Task: estimate the r2SCAN shifted to the HSE06 gap result for Li$_2$CuTaS$_4$ (#31).
Answer: energy at which direct absorption first reaches 1 per micrometre 2.85 eV, calculated onset energy in excess of the band gap E$_g$ 0.09 eV, energy at which direct absorption first reaches 10 per micrometre 2.92 eV, direct absorption coefficient at 589 nm 0.00 per μm and maximum theoretical PV efficiency for a 0.5-micrometer-thick absorber (direct absorption only) 6.3 %

Q: What does r2SCAN+rVV10 shifted to the HSE06 gap give for C$_{32}$H$_{24}$N$_6$O$_2$ (#2)?
A: The energy at which direct absorption first reaches 1 per micrometre is 3.94 eV, the calculated onset energy in excess of the band gap E$_g$ is 0.02 eV, the energy at which direct absorption first reaches 10 per micrometre is 4.03 eV, the direct absorption coefficient at 589 nm is 0.00 per μm and the maximum theoretical PV efficiency for a 0.5-micrometer-thick absorber (direct absorption only) is 0.0 %.

Task: estimate the r2SCAN+U+rVV10 shifted to the HSE06 gap result for RbBiCo$_2$Cl$_8$ (#148).
Answer: energy at which direct absorption first reaches 1 per micrometre 4.11 eV, calculated onset energy in excess of the band gap E$_g$ 0.05 eV, energy at which direct absorption first reaches 10 per micrometre 4.47 eV, direct absorption coefficient at 589 nm 0.00 per μm and maximum theoretical PV efficiency for a 0.5-micrometer-thick absorber (direct absorption only) 0.0 %

Q: What does r2SCAN+U shifted to the HSE06 gap give for LiMnP$_2$O$_7$ (#5)?
A: The energy at which direct absorption first reaches 1 per micrometre is 3.23 eV, the calculated onset energy in excess of the band gap E$_g$ is 0.26 eV, the direct absorption coefficient at 589 nm is 0.00 per μm and the maximum theoretical PV efficiency for a 0.5-micrometer-thick absorber (direct absorption only) is 2.5 %.

Task: estimate the r2SCAN shifted to the HSE06 gap result for LiAcUO$_5$ (#15).
Answer: energy at which direct absorption first reaches 1 per micrometre 4.26 eV, calculated onset energy in excess of the band gap E$_g$ 0.48 eV, energy at which direct absorption first reaches 10 per micrometre 4.90 eV, direct absorption coefficient at 589 nm 0.00 per μm and maximum theoretical PV efficiency for a 0.5-micrometer-thick absorber (direct absorption only) 0.0 %

Task: estimate the r2SCAN shifted to the HSE06 gap result for GaAm3O6 (Cmc21).
Answer: energy at which direct absorption first reaches 1 per micrometre 2.78 eV, calculated onset energy in excess of the band gap E$_g$ 0.11 eV, energy at which direct absorption first reaches 10 per micrometre 2.86 eV, direct absorption coefficient at 589 nm 0.00 per μm and maximum theoretical PV efficiency for a 0.5-micrometer-thick absorber (direct absorption only) 7.0 %

Task: estimate the r2SCAN shifted to the HSE06 gap result for Na$_2$LiAlH$_6$ (#148).
Answer: energy at which direct absorption first reaches 1 per micrometre 4.76 eV, calculated onset energy in excess of the band gap E$_g$ 0.71 eV, energy at which direct absorption first reaches 10 per micrometre 5.26 eV, direct absorption coefficient at 589 nm 0.00 per μm and maximum theoretical PV efficiency for a 0.5-micrometer-thick absorber (direct absorption only) 0.0 %

Q: What does r2SCAN+rVV10 shifted to the HSE06 gap give for C$_{14}$H$_{10}$N$_4$ (#14)?
A: The energy at which direct absorption first reaches 1 per micrometre is 5.17 eV, the calculated onset energy in excess of the band gap E$_g$ is 0.05 eV, the energy at which direct absorption first reaches 10 per micrometre is 5.46 eV, the direct absorption coefficient at 589 nm is 0.00 per μm and the maximum theoretical PV efficiency for a 0.5-micrometer-thick absorber (direct absorption only) is 0.0 %.

Q: What does r2SCAN shifted to the HSE06 gap give for BaCuO$_2$Cl (#63)?
A: The energy at which direct absorption first reaches 1 per micrometre is 3.40 eV, the calculated onset energy in excess of the band gap E$_g$ is 0.50 eV, the energy at which direct absorption first reaches 10 per micrometre is 4.28 eV, the direct absorption coefficient at 589 nm is 0.00 per μm and the maximum theoretical PV efficiency for a 0.5-micrometer-thick absorber (direct absorption only) is 1.0 %.

Q: What does r2SCAN+rVV10 shifted to the HSE06 gap give for LiTlHfCl$_6$ (#163)?
A: The energy at which direct absorption first reaches 1 per micrometre is 4.65 eV, the calculated onset energy in excess of the band gap E$_g$ is 0.32 eV, the energy at which direct absorption first reaches 10 per micrometre is 4.76 eV, the direct absorption coefficient at 589 nm is 0.00 per μm and the maximum theoretical PV efficiency for a 0.5-micrometer-thick absorber (direct absorption only) is 0.0 %.

Task: estimate the r2SCAN shifted to the HSE06 gap result for RbScW2O8 (P-3m1).
Answer: energy at which direct absorption first reaches 1 per micrometre 5.90 eV, calculated onset energy in excess of the band gap E$_g$ 0.14 eV, energy at which direct absorption first reaches 10 per micrometre 6.16 eV, direct absorption coefficient at 589 nm 0.00 per μm and maximum theoretical PV efficiency for a 0.5-micrometer-thick absorber (direct absorption only) 0.0 %

Q: What does r2SCAN+rVV10 shifted to the HSE06 gap give for BeSe (beryllium selenide) (#129)?
A: The energy at which direct absorption first reaches 1 per micrometre is 4.85 eV, the calculated onset energy in excess of the band gap E$_g$ is 1.35 eV, the energy at which direct absorption first reaches 10 per micrometre is 5.64 eV, the direct absorption coefficient at 589 nm is 0.00 per μm and the maximum theoretical PV efficiency for a 0.5-micrometer-thick absorber (direct absorption only) is 0.1 %.

Q: What does r2SCAN shifted to the HSE06 gap give for NaSr$_4$Sb$_3$O$_{12}$ (#14)?
A: The energy at which direct absorption first reaches 1 per micrometre is 4.52 eV, the calculated onset energy in excess of the band gap E$_g$ is 0.44 eV, the energy at which direct absorption first reaches 10 per micrometre is 5.02 eV, the direct absorption coefficient at 589 nm is 0.00 per μm and the maximum theoretical PV efficiency for a 0.5-micrometer-thick absorber (direct absorption only) is 0.0 %.

Task: estimate the r2SCAN+rVV10 shifted to the HSE06 gap result for C14H11N3O4 (P21).
Answer: energy at which direct absorption first reaches 1 per micrometre 3.36 eV, calculated onset energy in excess of the band gap E$_g$ 0.33 eV, energy at which direct absorption first reaches 10 per micrometre 4.06 eV, direct absorption coefficient at 589 nm 0.00 per μm and maximum theoretical PV efficiency for a 0.5-micrometer-thick absorber (direct absorption only) 2.0 %

Q: What does r2SCAN+rVV10 shifted to the HSE06 gap give for C$_4$H$_8$Cl$_3$GaO (#11)?
A: The energy at which direct absorption first reaches 1 per micrometre is 6.72 eV, the calculated onset energy in excess of the band gap E$_g$ is 0.16 eV, the energy at which direct absorption first reaches 10 per micrometre is 7.01 eV, the direct absorption coefficient at 589 nm is 0.00 per μm and the maximum theoretical PV efficiency for a 0.5-micrometer-thick absorber (direct absorption only) is 0.0 %.

Task: estimate the r2SCAN shifted to the HSE06 gap result for BaAgScF$_6$ (#163).
Answer: energy at which direct absorption first reaches 1 per micrometre 6.58 eV, calculated onset energy in excess of the band gap E$_g$ 1.35 eV, energy at which direct absorption first reaches 10 per micrometre 8.45 eV, direct absorption coefficient at 589 nm 0.00 per μm and maximum theoretical PV efficiency for a 0.5-micrometer-thick absorber (direct absorption only) 0.0 %